Calculated properties

## CdHg2Zn2Se5 (I-4m2, no. 119), -2% biaxial strain in the (001) plane
r²SCAN+SOC results
average volume per atom: 26 A^3/atom

## TiFeNiAl (F-43m, no. 216), +1.5% biaxial strain in the (001) plane
EAM (force field) results
lowest ω_opt(Γ) (< 0 if imaginary): 182.3 cm^-1

## Sc2Mn2O7 (Fd-3m, no. 227)
hybrid DFT (HSE06) results
calculated largest energy gap near the Fermi level: 3.016 eV
calculated E_gap (HOMO-LUMO): 3.016 eV
maximum site-projected spin moment: 2.771 μB

## FeC6O2N6H8 (C2/m, no. 12)
r²SCAN+rVV10 results
me* (DOS): 12 m_0
effective DOS Nc (T = 300 K): 1.1e+21 cm⁻³
energy separation to the next conduction band of the same spin: 0.31 eV
mdh*: 24 m_0
valence-band effective DOS at room temperature: 2.9e+21 cm⁻³
spacing between the uppermost valence band and the next one of like spin: 1.52 eV

## Na2Pb3ZrTe6 (C2/m, no. 12)
r²SCAN+rVV10 results
Pb 6s PDOS per atom integrated over occupied states: 1.9
centroid of the occupied Pb 6s PDOS (E_VBM = 0): -7.87 eV
Pb 6p PDOS per atom integrated over occupied states: 1.7
Zr 4d PDOS per atom integrated over occupied states: 2.7
centroid of the occupied Zr 4d PDOS (E_VBM = 0): -2.72 eV
Te 5s PDOS per atom integrated over occupied states: 1.8

## Tl2ZnI4 (P21, no. 4)
r²SCAN shifted to the HSE06 gap + spin-orbit coupling results
direct absorption edge (α = 1 μm⁻¹): 3.13 eV
calculated blueshift of the absorption onset from the bandgap: 0.12 eV
direct absorption edge (α = 10 μm⁻¹): 3.45 eV
589 nm absorption coefficient due to k-conserving transitions: 0.00 per μm
η_max of an ideal 0.5 μm thick solar cell (direct transitions only): 3.3 %

## CeScNi2Bi2 (P-4m2, no. 115)
PET-OMat-S (machine-learned potential) results
lowest ω_opt(Γ) (< 0 if imaginary): 62.15 cm^-1

## DyPSe3S (P-1, no. 2), Se vacancy (VSe), site 2i at 0.07 0.04 0.73
r²SCAN+rVV10 with HSE06 band edges results
remark: further charges may be stable; 4f levels left out
(+2/+1) CTL above the VBM: 0.08 eV
(+2/+1) CTL below the CBM: 2.04 eV
(+1/0) CTL above the VBM: 0.48 eV
donor ionization energy (+1/0): 1.65 eV

## C22H8F8 (P-1, no. 2), F vacancy (VF), site 2i at 0.49 0.99 0.35
DD-RSH-CAM results
acceptor ionization energy (0/-1): 2.68 eV
(0/-1) CTL below the CBM: 2.20 eV

## paraelectric hexagonal YMnO3(10-11) slab, top layer half a layer of Y, then 2 O
r²SCAN+U results
outward relaxation of surface Y atoms relative to the slab center: -0.30 Å

## Sr3MgFe2O9 (P-3m1, no. 164)
DFT (PBEsol) results
calculated electronic band gap: 0.5 eV

## LaZrIr2Zn (I-4m2, no. 119), 193Ir Mössbauer spectroscopy
DFT (r2SCAN) results
Ir Mössbauer isomer shift with respect to iridium metal: 2.09 mm/s

## NaMoN2 (P63/mmc), (10-15) surface
DFT (r2SCAN) results
vacuum work function: 2.3 eV

## ordered Ga0.25Al0.75As (P-43m, no. 215), Al_Ga–Ga_Al double antisite, charge: 0
DFT (r2SCAN) results
site-exchange energy for two neighboring atoms: -0.01 eV

## 2H-WS2 (P63/mmc, no. 194), vacancy-Mo pair (VW–MoW)
hybrid DFT (HSE06) results
complex binding energy (> 0 is attractive) for Mo_W[0] + V_W[0] → (Mo_W-V_W)[0]: -0.10 eV
complex binding energy (> 0 is attractive) for Mo_W[0] + V_W[-1] → (Mo_W-V_W)[-1]: -0.02 eV
complex binding energy (> 0 is attractive) for Mo_W[0] + V_W[-2] → (Mo_W-V_W)[-2]: 0.00 eV

## Mo2C (Pnnm, no. 58)
DFT (r2SCAN) results
bare Drude plasma energy: 6.05 eV
minimum principal-axis bare plasma energy ħω_p,min: 5.32 eV
−ε′/ε″ (633 nm): 0.06
solar absorptivity of the opaque material: 37 %
visible light transmittance of a 10 nm film: 19 %
mean imaginary part of the interband dielectric function from 800 to 2500 nm: 40

## Ba2RuCoO6 (Fm-3m)
MACE-MPA-0 (machine-learned potential) results
average volume per atom: 14 A^3/atom

## Co3PdSe4S4 (C2/m, no. 12)
PBEsol+DMFT results
max. long-lived d moment (PM state): 0.163 μB
maximum equal-time d-shell moment: 1.369 μB
mass enhancement m*/m: 1.156

## Hf2NbC2 (C2/c, no. 15), He interstitial defect (He_i)
DFT (r2SCAN) results
He–host binding energy for a single guest atom: -2.80 eV
volume occupied by a single inserted He atom: 3.8 Å³
He-induced change in net cell magnetic moment (one atom added): 0.00 μB

## SrAlCmO4 (I4mm, no. 107)
r²SCAN shifted to the HSE06 gap results
refractive index perpendicular to the c axis at 589 nm: 2.00
refractive index for 589 nm light polarised parallel to the c-axis: 2.02

## YZn2Ga (P63/mmc)
DFT (r2SCAN) results
bare Drude plasma energy: 3.07 eV
minimum principal-axis bare plasma energy ħω_p,min: 2.99 eV
lowest plasmon energy: 13.54 eV
solar absorptivity of the opaque material: 41 %
visible light transmittance of a 10 nm film: 12 %
hyperbolic spectral bandwidth Δ(ħω): 0.00 eV

## Rb2KWF6 (Fm-3m, no. 225)
r²SCAN+U results
energy separation between the spin-up and spin-down valence band maxima: 4.08 eV
energy separation between the spin-up and spin-down conduction band minima: 0.27 eV

## PbTe2 (Pa-3)
r²SCAN+rVV10 results
one-dimensional rms displacement of Pb atoms at 0 K: 0.046 Å
one-dimensional rms displacement of Te atoms at 0 K: 0.050 Å

## Ba3Y2WO9 (Immm, no. 71)
hybrid DFT (HSE06) results
calculated electronic band gap: 3.5 eV

## ZrSi2C3 (Imm2, no. 44), -2.4% biaxial strain in the (100) plane
DFT (r2SCAN) results
calculated Eg^dir: 0.422 eV

## Ca2Ir4ZnGe3 (P-4m2, no. 115), neutral Ca vacancy (VCa), 30-atom cell
BEEF-vdW results
mean density of states in a window of roughly ±0.4 eV centred on EF: 0.358 states/eV per atom

## YIn6GaN8 (P3m1, no. 156)
DFT (r2SCAN) results
electron band mass: 0.08 m_0

## MgRh5 (P-62m, no. 189)
HSEsol results
average volume per atom: 14 A^3/atom

## Pd(001) on Y2Si2O7(110) (thortveitite structure)
r²SCAN+rVV10 results
remark: this method failed a lab check: a work of adhesion's change between two substrates
W_sep: 1.16 J/m2
work of adhesion (limited to the metal's work of cohesion): 1.16 J/m2
contact angle θ: 116 deg

## Y3Se4 (C2/m, no. 12)
r²SCAN+rVV10 results
hyperbolic spectral bandwidth Δ(ħω): 0.24 eV
mean imaginary part of the interband dielectric function from 800 to 2500 nm: 7.5

## CaNiRuSi2 (I-4m2, no. 119), on the lattice of CaPdRuSi2
hybrid DFT (HSE06) results
lowest ω_opt(Γ) (< 0 if imaginary): 174.9 cm^-1

## SnSi2Ge3 (Cm), +2% biaxial strain in the (001) plane
PET-OMAD-S (machine-learned potential) results
strain energy per atom: 6.577 meV atom⁻¹
mean in-plane stress (negative in compression): 2.196 GPa